Simulation summary

[HISS] monoclinic ZrTiMo2Si4 (space group Pm, #6): calculated band gap E_g = 0.00 eV
[vdW-DF] tetragonal BaSrFe2O6 (space group P4/mmm, #123), strained +6.75% in shear between [001] and [100]: calculated band gap E_g = 0.00 eV
[HSE06] orthorhombic Na7O2I3 (space group Cmmm, #65): calculated band gap E_g = 3.38 eV
[r2SCAN+U] triclinic Cr8O21 (space group P-1, #2): calculated band gap E_g = 1.50 eV
[HSEsol] monoclinic SrYAu2Zn2 (space group C2/m, #12): calculated band gap E_g = 0.00 eV
[HSE06] rhombohedral MnFeTi2O6 (space group R3, #146): calculated band gap E_g = 2.25 eV
[HSE03] tetragonal CrRh2Sn (space group I4/mmm, #139), +2% axial strain in the [110] direction: calculated band gap E_g = 0.00 eV
[HSE06] monoclinic C6H16I4N2Pb (space group P2_1/c, #14): calculated band gap E_g = 2.90 eV